DFT results

According to r2SCAN shifted to the HSE06 gap, Tl2PtNp3O12 [R-3m] has a calculated offset of the absorption onset above the band gap of 0.38 eV, a direct absorption onset at α = 10 μm⁻¹ of 3.56 eV, an α_dir(589 nm) of 0.00 per μm and an ideal solar cell efficiency for a 0.5 μm thick absorber with direct absorption only of 4.8 %.